First-principles data

We ran GGA-PBEsol on PdCo$_{4}$Pt$_{2}$ [R3m] and found that its net magnetic moment is 1.1 μB/atom.
When La4IrIn12 [Im-3m] is calculated with r²SCAN, the net magnetic moment is 0.0 μB/atom.
We ran DD-RSH-CAM on a F vacancy in Nd$_{4}$Na$_{5}$Si$_{4}$O$_{16}$F [I-4] (remark: further charges may be stable; 4f levels left out) and found that its transition level above valence band (+1/0) is 6.38 eV, its transition level below conduction band (+1/0) is 2.06 eV, its transition level above valence band (0/-1) is 7.18 eV and its transition level below conduction band (0/-1) is 1.26 eV.
When ZnBeTe2 [P-4m2] (temperature: 300) is calculated with HSE, the lattice thermal conductivity in its best direction at 300 K by the Boltzmann equation in HSE06 is 17.51 W/(m K), the mean lattice thermal conductivity with one isotope of each element at 300 K by the Boltzmann equation in HSE06 is 16.43 W/(m K), the share of the heat-carrying phonons' scattering that is by four-phonon collisions at 300 K by the Boltzmann equation in HSE06 is 10.7 %, the free path beyond which half of the heat is carried at 300 K by the Boltzmann equation in HSE06 is 209.3 nm, the lattice thermal conductivity along a at 300 K by the Boltzmann equation in HSE06 is 17.51 W/(m K) and the lattice thermal conductivity along b at 300 K by the Boltzmann equation in HSE06 is 17.51 W/(m K).
We ran r²SCAN+rVV10 on C8H20Ga2O2 [P-1] and found that its electron mass (at 10° from the normal to the ab plane) is 0.66 m_e, its electron mass (at 16° from the normal to the bc plane) is 0.72 m_e and its electron mass (at 16° from b) is 1.0 m_e.
When Ga$_{5}$Zn$_{5}$Ag$_{2}$ [C2/m] is calculated with r²SCAN, the mean Bader basin volume (Ag) is 19.1 Å³, the mean Bader basin volume (Zn) is 14.8 Å³ and the mean Bader basin volume (Ga) is 17.7 Å³.
When GaCa$_{2}$N [Cmcm] is calculated with r²SCAN, the elastic constant (C44) is 40.1 GPa, the elastic constant (C55) is 30.9 GPa and the elastic constant (C66) is 29.6 GPa.
When CaMnC$_{2}$O$_{6}$ [R-3] (temperature: 600 K) is calculated with r²SCAN+U, the frequency below which heat is carried in 100 nm grains (50%) is 85 cm-1 and the frequency below which heat is carried in 100 nm grains (90%) is 233 cm-1.
When Cl on the O site in ZrHf$_{3}$O$_{8}$ [P1] (Wyckoff site 1a, x = 0.34, y = 0.64, z = 0.6) is calculated with r²SCAN with HSE06 band edges, the emission width at 300 K (hole capture at charge 0) is 0.58 eV.
We ran HSE06+BSE on GeH2Cl2 [C2/m] and found that its binding energy of the lowest direct exciton is 0.682 eV and its refractive index at 589 nm with excitons is 2.238.
When W$_{3}$CsBr$_{3}$Cl$_{4}$ [P-31c] is calculated with r²SCAN+U and r²SCAN+U+rVV10, the electronic permittivity is 3.77, the refractive index is 1.94, the birefringence is 0.009, the reflectance below the gap is 0.102, the electronic polarisability is 36.8 Å³ per formula unit and the highest polar longitudinal frequency is 324 cm-1.
We ran r²SCAN+rVV10 on LiI (lithium iodide) [P6$_{3}$mc] and found that its nearest neighbours (Li–I) is 2.75 Å.